Computed values

La2Zn3Ga4Sn (P-4m2, no. 115) by r2SCAN => Poisson's ratio 0.29, mass density 7.02 g cm⁻³, B 72.9 GPa